First-principles data

[r2SCAN meta-GGA] L12 NbRu3 (space group Pm-3m): SC gap = 1.2 meV, superconducting gap spread = 58 %, London length λL = 33 nm, coherence length in the superconducting state = 59 nm, electronic specific heat coefficient γ including electron-phonon enhancement = 17 mJ/(K² mol of formula units), N(EF) for both spins = 0.99 per eV per atom
[r2SCAN meta-GGA] InSb2Te4 (space group R-3m, No. 166): SC gap = 1.2 meV, superconducting gap spread = 18 %, London length λL = 120 nm, coherence length in the superconducting state = 34 nm, electronic specific heat coefficient γ including electron-phonon enhancement = 16 mJ/(K² mol of formula units), N(EF) for both spins = 0.42 per eV per atom
[r2SCAN meta-GGA] BaSn3 (space group P6_3/mmc, No. 194): SC gap = 0.42 meV, superconducting gap spread = 51 %, London length λL = 50 nm, coherence length in the superconducting state = 270 nm, electronic specific heat coefficient γ including electron-phonon enhancement = 6.4 mJ/(K² mol of formula units), N(EF) for both spins = 0.38 per eV per atom
[PBEsol+SOC] MoPt2 (space group Immm, No. 71): SC gap = 0.090 meV, superconducting gap spread = 190 %, London length λL = 42 nm, coherence length in the superconducting state = 870 nm, electronic specific heat coefficient γ including electron-phonon enhancement = 6.3 mJ/(K² mol of formula units), N(EF) for both spins = 0.62 per eV per atom
[r2SCAN meta-GGA] C5N3Zr8 (space group R-3m, No. 166): SC gap = 0.15 meV, London length λL = 41 nm, coherence length in the superconducting state = 870 nm, electronic specific heat coefficient γ including electron-phonon enhancement = 11 mJ/(K² mol of formula units), N(EF) for both spins = 0.21 per eV per atom, intraband plasma frequency Ωp = 5.7 eV
[PBEsol+SOC] Hf2Zn (space group I4/mmm): SC gap = 0.083 meV, London length λL = 57 nm, coherence length in the superconducting state = 740 nm, electronic specific heat coefficient γ including electron-phonon enhancement = 7.2 mJ/(K² mol of formula units), N(EF) for both spins = 0.70 per eV per atom, intraband plasma frequency Ωp = 4.2 eV
[r2SCAN meta-GGA] BaGa2Ge2Sr2 (space group Immm, No. 71): SC gap = 0.046 meV, London length λL = 100 nm, coherence length in the superconducting state = 1500 nm, electronic specific heat coefficient γ including electron-phonon enhancement = 6.3 mJ/(K² mol of formula units), N(EF) for both spins = 0.27 per eV per atom, intraband plasma frequency Ωp = 2.3 eV